DFT results

tetragonal MgNi15Al4 [P4/mmm] was studied in DFT (r2SCAN), where its worst-axis resistivity scaling figure of merit ρ0 × λ equals 18.4 ×10⁻¹⁶ Ω m² and its current spin polarization equals 6 %. ZnGa4Al4 [I4/mmm] was studied in DFT (r2SCAN), where its worst-axis resistivity scaling figure of merit ρ0 × λ equals 6.73 ×10⁻¹⁶ Ω m². tetragonal CuPtTaO6 [P4_2nm] was studied in r2SCAN+U, where its worst-axis resistivity scaling figure of merit ρ0 × λ equals 879 ×10⁻¹⁶ Ω m² and its current spin polarization equals -100 %. Within DFT (r2SCAN), monoclinic Ba3MgIn3 [C2/m] is found to have a worst-axis resistivity scaling figure of merit ρ0 × λ of 48.3 ×10⁻¹⁶ Ω m². Within DFT (r2SCAN), tetragonal Nb2CrRh [P4/mmm] is found to have a worst-axis resistivity scaling figure of merit ρ0 × λ of 11.9 ×10⁻¹⁶ Ω m². Within DFT (r2SCAN), tetragonal CaMgAg2 [P4/mmm] is found to have a worst-axis resistivity scaling figure of merit ρ0 × λ of 12.3 ×10⁻¹⁶ Ω m². Ca2RuGe2 [C2/m] was studied in DFT (r2SCAN), where its worst-axis resistivity scaling figure of merit ρ0 × λ equals 40.0 ×10⁻¹⁶ Ω m². rhombohedral Mg4Pd2PtAg [R-3m] was studied in DFT (r2SCAN), where its worst-axis resistivity scaling figure of merit ρ0 × λ equals 10.4 ×10⁻¹⁶ Ω m². orthorhombic Sc6Ni5Al [Cmmm] was studied in DFT (r2SCAN), where its worst-axis resistivity scaling figure of merit ρ0 × λ equals 11.9 ×10⁻¹⁶ Ω m². trigonal TaW2 [P-3m1] was studied in DFT (r2SCAN), where its worst-axis resistivity scaling figure of merit ρ0 × λ equals 9.63 ×10⁻¹⁶ Ω m². Within DFT (r2SCAN), orthorhombic Fe14ZnGe [Cmmm] is found to have a worst-axis resistivity scaling figure of merit ρ0 × λ of 16.9 ×10⁻¹⁶ Ω m² and a current spin polarization of 62 %. monoclinic Ba2Sr5Au4 [C2/m] was studied in DFT (r2SCAN), where its worst-axis resistivity scaling figure of merit ρ0 × λ equals 46.6 ×10⁻¹⁶ Ω m². Within DFT (r2SCAN), tetragonal TiRh4Zn3 [I4/mmm] is found to have a worst-axis resistivity scaling figure of merit ρ0 × λ of 13.9 ×10⁻¹⁶ Ω m². LuSc2Pd4Si4 [Immm] was studied in DFT (r2SCAN), where its worst-axis resistivity scaling figure of merit ρ0 × λ equals 29.4 ×10⁻¹⁶ Ω m². Within DFT (r2SCAN), orthorhombic ZrAuZnSn [Pmmm] is found to have a worst-axis resistivity scaling figure of merit ρ0 × λ of 21.9 ×10⁻¹⁶ Ω m². InSe2 [Cmcm] was studied in DFT (r2SCAN), where its worst-axis resistivity scaling figure of merit ρ0 × λ equals 405 ×10⁻¹⁶ Ω m².